First-principles data

Formula & Space group & Method & Result \\
\hline
BeCu2GeS4 & C2 & r²SCAN & unit-cell volume (Z = 2) 274.0 Å³; volume per atom 17.13 Å³ \\
tetragonal Ru2CoPtAl4 & P4/mmm, tetragonal & GGA-PBEsol & unit cell volume (8 atoms) 103.7 Å³ \\
AgCs$_{6}$SbTe & Imm2 & r2SCAN+rVV10 & cell volume (Z = 2) 1049 Å³; volume per atom 58.26 Å³ \\
Ir2PdIn3 & P4/mmm & HSE & cell volume V (6 atoms) 101.4 Å³ \\
RhLaSbO$_{6}$ & P312 & r²SCAN & volume of the conventional unit cell 124.4 Å³; number of atoms in the cell 9; volume per atom 13.82 Å³ \\
Ga$_{3}$ZnPt$_{4}$Y$_{2}$ & P$\bar{4}$m2 & LDA & volume of the conventional unit cell 174.6 Å³; number of atoms in the cell 10 \\
AlBN$_{2}$ & P3m1 & WC & volume of the conventional unit cell (4 atoms) 32.90 Å³ \\
SnAl$_{2}$BaO$_{6}$ & I$\bar{4}$2m & r²SCAN & cell volume (20 atoms) 218.8 Å³; volume per atom 10.94 Å³ \\
FeSi & C2/m & GGA-PBE & volume of the conventional unit cell 195.3 Å³; number of atoms in the cell 16 \\
Nb5MoC6 & P-62m & GGA-PBEsol & unit cell volume 133.6 Å³; number of atoms in the cell 12 \\
TiAgBaSbO$_{6}$ & F$\bar{4}$3m & r²SCAN & volume of the conventional unit cell (Z = 4) 498.8 Å³; volume per atom 12.47 Å³ \\
InBBi$_{2}$ & R3m & GGA-PBE & unit cell volume (hexagonal axes) 336.1 Å³; number of formula units Z 3; volume per atom 28.01 Å³ \\
PuCeH$_{2}$Br$_{4}$ & P$\bar{6}$m2 & r2SCAN+rVV10 & cell volume V (8 atoms) 191.9 Å³; volume per atom 23.99 Å³ \\
GaYI$_{4}$ & C2/m & rVV10 & cell volume 482.8 Å³; number of atoms in the cell 12; volume per atom 40.23 Å³ \\
PbSiCSn & R3m & rev-vdW-DF2 & unit cell volume (hexagonal axes) 239.6 Å³; number of atoms in the cell 12 \\
Mo$_{2}$ZnO$_{4}$ & Imma & r2SCAN+U & cell volume V 677.6 Å³; number of atoms in the cell 56; volume per atom 12.10 Å³ \\
Cu$_{4}$AgTi & F$\bar{4}$3m & WC & cell volume (24 atoms) 314.6 Å³ \\
ZnCdSb$_{2}$ & P2$_{1}$2$_{1}$2$_{1}$ & r²SCAN & cell volume V 430.9 Å³; number of formula units Z 4 \\
AuPdMgBa & R3m & r²SCAN & volume of the unit cell (hexagonal axes, 12 atoms) 312.6 Å³ \\
PbZnAg$_{2}$Ba & Imm2 & GGA-PBEsol & volume of the conventional unit cell (Z = 2) 248.1 Å³ \\
Ga$_{6}$IrRhBa$_{2}$ & C2/m & r²SCAN & unit-cell volume 442.8 Å³; number of formula units Z 2 \\
ordered CdAl$_{0.75}$Ga$_{0.25}$BiTe & R3m & GGA-PBEsol & cell volume V (hexagonal axes, 48 atoms) 1573 Å³ \\
Re2Si & I4/mmm & r²SCAN & volume of the conventional unit cell 80.82 Å³; number of formula units Z 2; volume per atom 13.47 Å³ \\
AlInO$_{3}$ & Cm & PW91 & cell volume 231.4 Å³; number of atoms in the cell 20; volume per atom 11.57 Å³ \\